First-principles data

With PBEsol, we obtain for tetragonal SiS2 (I-42d) (+1.6% biaxial strain in the (001) plane, other dimensions held) a minimum optical phonon frequency ω_min at the Γ point (imaginary modes negative) of 110.8 1/cm.

With r2SCAN, we obtain for UNiZn (P-62m, hexagonal) a ρλ product along the least favorable axis of 35.3 ×10⁻¹⁶ Ω m².

Calculations on Zr2CrMnFe2 (Cmcm) with PET-OMat-S (machine-learned potential) yield a VRH shear modulus G of 46.01 GPa, a polycrystalline Young's modulus (Hill) of 121.0 GPa, a Poisson's ratio (Hill) of 0.315, a longitudinal sound speed in the polycrystalline material of 4.718 km s⁻¹, a speed of sound (shear waves, polycrystal) of 2.454 km s⁻¹ and a Debye temperature from elastic constants of 335.1 K.

With BEEF-vdW, we obtain for an Au-on-Pd substitution (next to 6 Ag, 2 In and 3 Ni) in PdNiAgIn2 (P3m1, trigonal) (1 in 6) (remark: doubtful: it includes the strain energy of another functional's geometry) a substitution energy E_sub of 0.24 eV.

Calculations on Hg2Ge2AsP3 (C2) with r2SCAN yield a rigidity modulus of 38 GPa and a Young modulus of 96 GPa.

Calculations on a vacant S site in Sr2Zn2O2SeS (P3m1, trigonal) with r²SCAN with HSE06 band edges yield an unpaired-electron count n_unp at a net charge of +2 of 0.00, an unpaired-electron count n_unp at a net charge of 0 of 0.00, an unpaired-electron count n_unp at a net charge of -1 of 1 and an unpaired-electron count n_unp at a net charge of -2 of 0.00.

With r2SCAN, we obtain for Ni3AuN (Pm-3m) a 400–700 nm absorption cross section per volume of a sphere in water in the small-particle limit of 18 μm²/μm³ and a 700–1350 nm absorption cross section per volume of a sphere in water in the small-particle limit of 8.5 μm²/μm³.

With r2SCAN, we obtain for Li2Sr4Si4ON8 (P4/mnc, tetragonal) a shortest Si–N bond length of 1.72 Å, a shortest Li–O bond length of 1.77 Å and a shortest Sr–O bond length of 2.53 Å.

With the study of a defect (r²SCAN, against HSE06's band edges), we obtain for Ni at an interstitial site in Zn2SiO4 (Pbca, orthorhombic) a defect formation energy E_f (EF at midgap, most favorable chemical potentials) of 1.27 eV and an E_f(Ni_i) at EF = E_VBM + Eg/2 with μ_Ni at its elemental value of 1.27 eV.

With r2SCAN, we obtain for PdRhTe3 (Cmc2_1, orthorhombic) an elastic constant C44 of 37.8 GPa, an elastic constant C55 of 40.6 GPa and an elastic constant C66 of 30.6 GPa.

With r2SCAN, we obtain for TiPd4In3 (P4/mmm) a R at λ = 450 nm of 55 %, a R at λ = 550 nm of 59 %, a R at λ = 633 nm of 58 % and a R at λ = 650 nm of 57 %.

Calculations on the corundum-structured In2O3 (0001)–Mo (110) interface with r²SCAN+rVV10 (remark: this method failed a lab check: a work of adhesion's change between two substrates) yield a separation work of 1.89 J m⁻², a work of adhesion (capped at twice the metal surface energy) of 1.89 J m⁻² and a θc of 116 degrees.

Calculations on SnGeSi (P-3m1) (+1.8% shear strain between [11-20] and [1-100]) with PBEsol yield an average DOS within approximately ±0.2 eV of the Fermi level of 0.059 states/eV per atom, an E_strain of 1.003 meV atom⁻¹ and a σ_shear of 0.680 GPa.

Calculations on Cu2GeTe3 (Imm2) with r²SCAN+rVV10 yield a N_3d(EF) of Cu in states/(eV·Cu atom) of 0.099, a N_4s(EF) of Ge in states/(eV·Ge atom) of 0.054, a N_4p(EF) of Ge in states/(eV·Ge atom) of 0.076, a N_5s(EF) of Te in states/(eV·Te atom) of 0.007 and a N_5p(EF) of Te in states/(eV·Te atom) of 0.18.

Calculations on Y5Si3 (P63/mcm) (at 600 K) with r2SCAN (remark: metallic, and in good metals electrons carry most of the heat; by r2SCAN, their part is 5.5 W/(m K) at 300 K; the lattice part leaves out scattering by electrons, so may be too high) yield a κL of 1.9 W/m-K, a lattice thermal conductivity κ_pure of isotopically pure material of 1.9 W/m-K, a κL at 100 nm grain size of 1.4 W/m-K, a lattice thermal diffusivity of 1.2 mm²/s, a constant-volume heat capacity of 1.65 MJ/(m³ K) and a heat-capacity-weighted mean anharmonic linewidth relative to frequency (%) of 3.6.

With r²SCAN+rVV10, we obtain for the (001) surface of Zn2Sn2SbAs3 (C2) (ending in half a plane of Sb over Zn) an azimuthally averaged tensile surface stress of 1.3 N/m.

Calculations on C14 Laves phase DyOs2 with r2SCAN yield a smallest osmium–osmium separation d_min of 2.56 Å and a shortest Dy–Os bond length of 3.09 Å.

Calculations on La3WSi6O18 (P3) with r2SCAN yield a V/N of 13.8 Å³ per atom.

Calculations on W5O12 (P2_13, cubic) with r²SCAN+U yield a largest atomic magnetic moment of 1.39 μ_B, a magnetisation μ0M of 0.00 T and an energetic preference for ferromagnetism over the lowest-lying alternative ordering of -17.7 meV per magnetic atom.

With r²SCAN+rVV10 with HSE06 band edges, we obtain for Pnma La2TiO5(100) on Fd-3m Si(100), fit 2 a valence band offset ΔEv (positive if lower in Si) of -3.25 eV and a conduction band offset ΔEc (positive if lower in Si) of 0.732 eV.

Calculations on Na2InBO4 (I-4, tetragonal) with PBEsol yield a density of 4.114 g/cm^3, a mean NN distance of 1.781 Å, a lattice parameter a of 5.083 Å, a length of lattice vector c of 7.363 Å and an average In-site bond length (4 nearest neighbors) of 2.057 Å.

With r2SCAN, we obtain for CaMgP2O7 (P-1, triclinic) an E_hull of 0.0 meV atom⁻¹, a crystal binding energy relative to isolated atoms of 5.66 eV atom⁻¹ and a density of 3.14 g/cm^3.

With a learned potential, we obtain for amorphous Al2O3/MgO-doped SiO2 (11.7 mol% Al2O3 and 8.9 mol% MgO) a density of 2.322 g/cm^3, a number density n of 69.574 atoms/nm³ and a coordination number averaged over all cations of 4.079.

With HSE06 + spin-orbit coupling, we obtain for holes in Hf2Ni2GaSb (I-42d, tetragonal) a 600 K Seebeck coefficient when doped to 1e+18 carriers per cubic centimeter of 241 μV K⁻¹, a 600 K Seebeck coefficient when doped to 1e+19 carriers per cubic centimeter of 465 μV K⁻¹, a 600 K Seebeck coefficient when doped to 1e+20 carriers per cubic centimeter of 284 μV K⁻¹ and a 600 K Seebeck coefficient when doped to 1e+21 carriers per cubic centimeter of 113 μV K⁻¹.

With r2SCAN, we obtain for ZrBeSi (P6_3/mmc, hexagonal) a density of 4.89 g/cm^3, an E_compound − E_competing phases of -106 meV atom⁻¹, a crystal binding energy relative to isolated atoms of 5.50 eV atom⁻¹ and a density of states at the Fermi level of 0.14 per eV per atom. Measurements on it find a density of 4.95 g/cm³ (filled NiAs type, X-ray diffraction).

Calculations on SrMn2AsP (I4mm, tetragonal) with r2SCAN yield a specific heat cv at 298 K of 0.385 J/(g K).

Calculations on SrCaRh (Pmma, orthorhombic) with r2SCAN yield a smallest rhodium–rhodium separation d_min of 2.70 Å, a shortest Ca–Rh bond length of 3.00 Å and a shortest Sr–Rh bond length of 3.11 Å.

With HSE06, we obtain for ordered Ga0.25Al0.75As (110) (P-43m, cubic) (top layer GaAlAs2, then Al2As2, from the bulk band edges) a conduction band minimum below the vacuum level of 3.82 eV.

With r²SCAN with HSE06 band edges, we obtain for crystalline Mo3Ni in contact with a-ZrO2, interfacial oxygen 2 nm⁻² (remark: a learned potential made the glass; doubtful) a p-type Schottky barrier of 3.828 eV.

Calculations on CuHgSCl (Pbam, orthorhombic) with r²SCAN+rVV10 shifted to the HSE06 gap yield a static refractive index n(0) of 2.42, a high-frequency dielectric constant of 5.88, an index of refraction at 589 nm of 2.69, a birefringence Δn at long wavelengths of 0.271, a Δn(589 nm) of 0.539 and a photon energy hν at the 1 per micron onset of direct absorption of 2.14 eV.

With r2SCAN, we obtain for EuAg5 (P6/mmm) a T_vis of a 10 nm film of 47 %, a width of the hyperbolic region of 0.00 eV and a mean imaginary part of the interband dielectric function from 800 to 2500 nm of 27.

Calculations on CuPdNi2 (P2/m, monoclinic) with r²SCAN+rVV10 yield a calculated VBM–CBM gap of 0.00 eV.